Computed values

## CdZnSe$_{2}$ (P-4m2)
DFT (PBE) results
volume of the unit cell: 106.3 Å³
number of atoms in the cell: 4
volume per atom: 26.56 Å³

## Ni$_{3}$W (Pm-3n)
DFT (PBEsol) results
volume of the unit cell: 93.48 Å³
number of atoms in the cell: 8
volume per atom: 11.68 Å³

## YPdSi3 (P2/m)
DFT (r2SCAN) results
volume of the unit cell: 178.3 Å³
number of atoms in the cell: 10

## VCaP$_{2}$O$_{7}$ (P-1)
r2SCAN+U results
volume of the unit cell: 256.3 Å³
number of formula units Z: 2
volume per atom: 11.65 Å³

## SrBaF$_{4}$ (P4/mmm)
MS1 results
volume of the unit cell: 110.0 Å³
number of formula units Z: 1

## chromium(III) oxychloride (Pmmn)
rev-vdW-DF2 results
volume of the unit cell: 94.54 Å³
number of formula units Z: 2
volume per atom: 15.76 Å³

## B19 PtV
hybrid DFT (HSE06) results
volume of the unit cell: 55.25 Å³
number of formula units Z: 2
volume per atom: 13.81 Å³

## Al$_{5}$PAs$_{4}$ (Imm2)
PET-OMat-S (machine-learned potential) results
volume of the unit cell (20 atoms): 459.5 Å³

## InAl6Sb3As4 (C2/m)
PET-MAD-S 1.6 (machine-learned potential) results
volume of the unit cell (28 atoms): 593.1 Å³

## ZrOTe (P4/nmm)
DFT (r2SCAN) results
volume of the unit cell (Z = 2): 124.0 Å³

## IrRu$_{2}$W (Cmcm)
DFT (r2SCAN) results
volume of the unit cell (16 atoms): 226.4 Å³

## Cu$_{4}$NbTi (Immm)
DFT (r2SCAN) results
volume of the unit cell (Z = 2): 158.6 Å³

## GeSn (P-6m2)
DFT (r2SCAN) results
volume of the unit cell: 115.1 Å³
number of atoms in the cell: 4
volume per atom: 28.77 Å³

## NbVRh2In (I4mm)
PET-MAD-S 1.6 (machine-learned potential) results
volume of the unit cell (10 atoms): 158.2 Å³
volume per atom: 15.82 Å³

## BaSrC2O6 (Pm)
DFT (r2SCAN) results
volume of the unit cell: 145.3 Å³
number of formula units Z: 1

## 1T-platinum disulfide (P-3m1)
DFT (LDA) results
remark: doubtful: it relaxed to a cell whose proportions differ from the given one's by over 8%
volume of the unit cell (3 atoms): 49.80 Å³